DFT results

crystal  space group  theory  remark  result
RbAu3Te2  P-3m1  DFT-LDA  doubtful: it relaxed to a cell whose proportions differ from the given one's by over 8%  unit cell volume 181.7 Å³; number of atoms in the cell 6; volume per atom 30.28 Å³
ZrSnS2Se2  P-3m1  PET-OMat-S+D3(BJ) (machine-learned potential)  -  unit cell volume (Z = 2) 284.0 Å³
ordered TlCu₃Se₀.₅S₁.₅  No. 8  DFT-LDA  -  unit cell volume (24 atoms) 407.0 Å³; volume per atom 16.96 Å³
intermetallic SrAg₄  No. 139  PET-MAD-S 1.6 (machine-learned potential)  -  unit cell volume 230.2 Å³; number of formula units Z 2
bismuth iron scandium oxide Bi₂FeScO₆  No. 4  r²SCAN+U  -  unit cell volume 261.2 Å³; number of formula units Z 2
intermetallic NaAuSn  No. 62  r²SCAN  -  unit cell volume 280.0 Å³; number of formula units Z 4; volume per atom 23.33 Å³
titanium tin selenide TiSnSe₄  No. 11  DFT-LDA  -  unit cell volume 278.9 Å³; number of atoms in the cell 12; volume per atom 23.24 Å³
TiV2MoO6  R3  r²SCAN+U  -  unit cell volume (hexagonal axes, 30 atoms) 322.2 Å³
HfSn₂SiO₈  No. 12  SevenNet-0+D3(BJ) (machine-learned potential)  -  unit cell volume (Z = 2) 268.2 Å³
BaFe₂P₂I₂  No. 71  GGA-PBEsol  -  unit cell volume (Z = 2) 361.0 Å³
ZrSi₄C₅  No. 82  GFN1-xTB (tight binding)  -  unit cell volume 241.7 Å³; number of formula units Z 2; volume per atom 12.09 Å³
zinc tin phosphide ZnSnP₂  No. 115  r²SCAN+rVV10  -  unit cell volume 89.36 Å³; number of formula units Z 1
Mo2NP  P-6m2  PET-MAD-S 1.6 (machine-learned potential)  -  unit cell volume 48.37 Å³; number of atoms in the cell 4
Ba₆Hf₃O₁₀(O₂)₂  No. 12  r²SCAN+rVV10  -  unit cell volume 739.7 Å³; number of formula units Z 2; volume per atom 16.08 Å³
MnSi2B12  Pnma  r²SCAN  -  unit cell volume 559.8 Å³; number of formula units Z 4
CaMn2O4  I41/a  GGA-PBEsol  not the ground state  unit cell volume 322.1 Å³; number of atoms in the cell 28
copper zinc antimonide Cu₃Zn₂Sb  No. 164  OFR2  -  unit cell volume (Z = 1) 89.11 Å³; volume per atom 14.85 Å³
C11b Cr₂Al  No. 139  PET-OMat-S (machine-learned potential)  -  unit cell volume (Z = 2) 77.17 Å³
Na₂TeO₄  No. 121  r²SCAN+D3(BJ)-ATM  -  unit cell volume (Z = 2) 258.6 Å³
zinc beryllium tungsten nitride Zn₂BeWN₄  No. 82  r²SCAN  -  unit cell volume 175.0 Å³; number of formula units Z 2
La₅Ge₃F  No. 140  r²SCAN  -  unit cell volume (Z = 4) 963.7 Å³; volume per atom 26.77 Å³
GeSi₃  No. 44  RPBE  -  unit cell volume 348.6 Å³; number of formula units Z 4
YIrSi2  Cmcm  r²SCAN  -  unit cell volume (Z = 4) 286.2 Å³
Fe2Co3Ni3  P-4m2  MACE-MPA-0 (machine-learned potential)  -  unit cell volume (8 atoms) 89.97 Å³